First-principles data

Within DFT-r2SCAN, orthorhombic NdMn4Si2 (space group No. 65) is found to have a heat of formation of -0.42 eV atom⁻¹. Within PET-OMat-S (machine-learned potential), monoclinic InAl2AsSb2 (space group No. 8) is found to have a heat of formation of -0.20 eV atom⁻¹. Within r²SCAN0, CdCl2 (space group R-3m) is found to have a heat of formation of -1.42 eV atom⁻¹. Measurements on CdCl2 (R-3m) find a formation enthalpy of -389 kJ/mol, or -1.344 eV/atom (298 K). tetragonal BaLaCa2Pt (space group No. 123) was studied in DFT-PBEsol, where its heat of formation equals -0.43 eV atom⁻¹. FeB-type HfSi was studied in vdW-DF-cx, where its heat of formation equals -0.86 eV atom⁻¹. Experiment gives it a formation enthalpy of -0.737 eV/atom (298 K). cubic IrRhCdAl (space group No. 216) was studied in OFR2, where its heat of formation equals -0.39 eV atom⁻¹. Within DFT-r2SCAN, CsSnSe3 (space group P-1) is found to have a heat of formation of -0.82 eV atom⁻¹. tetragonal MoPd6Cu (space group No. 123) was studied in DFT-r2SCAN, where its heat of formation equals -0.10 eV atom⁻¹. Within PET-OMAD-S (machine-learned potential), orthorhombic Ga3As2Sb (space group No. 36) is found to have a heat of formation of -0.23 eV atom⁻¹. CdSn2As2 (space group R-3m) was studied in rVV10, where its heat of formation equals -0.06 eV atom⁻¹. Within DFT-PBEsol, orthorhombic BaAu2PbTe4 (space group No. 23) (remark: doubtful: it relaxed to a cell whose proportions differ from the given one's by over 8%) is found to have a heat of formation of -0.44 eV atom⁻¹. Within DFT-r2SCAN, tetragonal ordered Cs0.75Na0.25O2 (space group No. 121) is found to have a heat of formation of -0.89 eV atom⁻¹. Within MACE-MPA-0 (machine-learned potential), orthorhombic Ti3VC4 (space group No. 65) is found to have a heat of formation of -0.80 eV atom⁻¹. rhombohedral KPtF6 (space group No. 166) was studied in DFT-r2SCAN, where its heat of formation equals -1.93 eV atom⁻¹. Pb3Ti2O7 (space group Cmc21) was studied in HSE06+D3, where its heat of formation equals -2.13 eV atom⁻¹. Within DFT-r2SCAN, Ca2AgAu3Zn4 (space group P-4m2) is found to have a heat of formation of -0.47 eV atom⁻¹. Within r²SCAN+U, orthorhombic Fe2O3 (space group No. 74) is found to have a heat of formation of -1.67 eV atom⁻¹. As measured, Fe2O3 (α, R-3c) has a formation enthalpy of -824.2 kJ/mol (298 K). Within DFT-r2SCAN, monoclinic Mg8RhBi2 (space group No. 12) is found to have a heat of formation of -0.18 eV atom⁻¹. Within DFT-r2SCAN, CaCoC (space group P21/c) is found to have a heat of formation of -0.12 eV atom⁻¹. RaBe2P2 (space group I4/mmm) was studied in DFT-PBEsol, where its heat of formation equals -0.69 eV atom⁻¹. Within rMS-RPBEl, NaCl-type HfC is found to have a heat of formation of -1.01 eV atom⁻¹. As measured, HfC (Fm-3m) has a formation enthalpy of -219 kJ/mol (NaCl type). Within DFT-r2SCAN, MgTa2O6 (space group Cmmm) is found to have a heat of formation of -3.12 eV atom⁻¹. Within DFT-r2SCAN, hexagonal UIrB3 (space group No. 194) is found to have a heat of formation of -0.59 eV atom⁻¹. Within DFT-r2SCAN, orthorhombic La4Ir (space group No. 64) is found to have a heat of formation of -0.37 eV atom⁻¹.